First-principles data

Within PET-OMat-S (machine-learned potential), Hf2Zr2N3 [R3m] is found to have a unit-cell volume (hexagonal axes) of 285.9 Å³ and a number of atoms in the cell of 21.